First-principles data

Compound	Symmetry	Method	Result
TlBi3O4Cl2	P4/mmm, no. 123	r²SCAN+rVV10	volume of the unit cell 193.1 Å³; number of formula units Z 1; volume per atom 19.31 Å³
SrTiO3 (strontium titanium trioxide)	R3m, no. 160	GGA-PBEsol	volume of the unit cell (hexagonal axes) 177.6 Å³; number of formula units Z 3
Mn8Ir9Au5Al4	Amm2, no. 38	r²SCAN	volume of the unit cell (52 atoms) 760.2 Å³
NaYTe4O10	P42/nbc, no. 133	SCAN	volume of the unit cell 1073 Å³; number of atoms in the cell 64